Computed values

crystal & symmetry & theory & mean atomic volume [Å^3/atom] \\
\hline
AgAlSi2As4 & I-4 & r2SCAN meta-GGA & 22.2 \\